Computed values

With PBEsol, we obtain for Ti2TaMo2 [R-3m] a formation energy of -0.14 eV per atom.
Calculations on TlInNpCl6 [P42nm] with r2SCAN+U yield a formation energy of -1.65 eV per atom.
With r2SCAN, we obtain for MgBePtO4 [Pnma] a formation energy of -1.99 eV per atom.
Calculations on Sn2ZrSiO6 [R3] with rVV10 yield a formation energy of -2.38 eV per atom.
Calculations on Fe2Rh3Ir3 [Pmmm] with r2SCAN yield a formation energy of -0.10 eV per atom.
With PBEsol, we obtain for Ni2CuIn3 [Cmmm] a formation energy of -0.17 eV per atom.
With r2SCAN+rVV10, we obtain for Cs3BeBr5 [I4/mcm] a formation energy of -1.82 eV per atom.
Calculations on Mg2SnN [R-3m] with r2SCAN yield a formation energy of -0.57 eV per atom.
With PBEsol, we obtain for BaFe2N4O14 [C2/c] a formation energy of -0.75 eV per atom.
With RPA@r2SCAN, we obtain for CdCN2 [P63/mmc] a formation energy of 0.11 eV per atom.
With r2SCAN+rVV10, we obtain for C28H32N16 [P-1] a formation energy of 0.03 eV per atom.
With PBEsol, we obtain for VCoAl [Cmcm] a formation energy of -0.43 eV per atom.
With r2SCAN, we obtain for Zr7C2 [R-3m] (spin-unpolarized) a formation energy of -0.44 eV per atom.
With r2SCAN, we obtain for Ce2PbH2 [I4/mmm] a formation energy of -0.74 eV per atom.
With r2SCAN, we obtain for MgIn2Ge [P4/mmm] a formation energy of 0.05 eV per atom.
Calculations on Ba2LaAg5O6 [C2/m] with r2SCAN yield a formation energy of -1.52 eV per atom.